BaSc2Sb2O [P4/mmm] / r²SCAN / electrical resistivity at 300 K 57.0 uOhm cm
As2P [C2/m, no. 12] / r2SCAN+rVV10 / principal component of the electric field gradient at the phosphorus site -7.36 ×10²¹ V/m² / asymmetry parameter of the electric field gradient at P 0.04
Sn2Hg2Sr [I4/mmm, no. 139] / rev-vdW-DF2 / min. optical phonon freq. at Γ (imag. as negative) -26.31 cm⁻¹
P-3m1 La2O2S(0001) on Cmce LaOS(111), fit 2 / r2SCAN+rVV10 / work of separation W_sep 0.861 J/m² / closest atomic contact across the interface 2.30 Å / interface dipole 0.903 eV
M-fergusonite TaDyO4 / r2SCAN, of the electrons alone, at long wavelengths / linear birefringence 0.121 / optical refractive index 2.079
TaCoTe2 [P3m1, no. 156], p-type carriers / HSE06 + SOC / largest ratio of power factor to scattering time at 300 K 9.0 ×10¹⁰ W/(m K² s) / largest ratio of power factor to scattering time at 600 K 22 ×10¹⁰ W/(m K² s) / largest ratio of power factor to scattering time at 900 K 33 ×10¹⁰ W/(m K² s)
Sn3GeO5 [P2_1, no. 4], conduction-band electrons / HSE06 + SOC / thermopower S with 1e+18 carriers/cm³ at 600 K -624 μV/K / thermopower S with 1e+19 carriers/cm³ at 600 K -426 μV/K / thermopower S with 1e+20 carriers/cm³ at 600 K -236 μV/K / thermopower S with 1e+21 carriers/cm³ at 600 K -96 μV/K
Sc8CN3 [R-3m, no. 166] / r²SCAN / electron count per formula unit in the interstitial region 2.64